First-principles data

Within r²SCAN, orthorhombic Ba$_{3}$Sr (Cmcm, #63) is found to have a cell volume per atom of 62.6 Å³/atom.
Within r2SCAN+U+rVV10, Fe2CrBr8 (Cm) is found to have a cell volume per atom of 29.3 Å³/atom.
tetragonal Ti$_{2}$MoGa (P4/mmm, #123) was studied in GGA-PBEsol, where its cell volume per atom equals 15.3 Å³/atom.
Within r²SCAN, rhombohedral Hg$_{3}$Mg$_{3}$ZnSe$_{7}$ (R3, #146) is found to have a cell volume per atom of 27.0 Å³/atom.